First-principles data

Pb₂ZnSe₃ [P3̄m1, #164] was studied in hybrid DFT (HSE06) (remark: without LO-TO splitting), where its highest phonon wavenumber at q = 0 (without LO–TO splitting) equals 165 1/cm.